{"compound": "rhombohedral BeCN2", "space_group": "R-3m", "method": "derived from DFT (r²SCAN)", "r²SCAN bandgap before the G₀W₀ correction [eV]": 2.91}
{"compound": "holmium gallium garnet (HoGG)", "method": "derived from DFT (r²SCAN)", "remark": "4f levels left out", "r²SCAN bandgap before the G₀W₀ correction [eV]": 4.24}
{"compound": "trigonal In2VTe4", "space_group": "P-3m1", "system": "start: r²SCAN", "method": "DFT (r²SCAN)", "r²SCAN bandgap before the G₀W₀ correction [eV]": 0.60}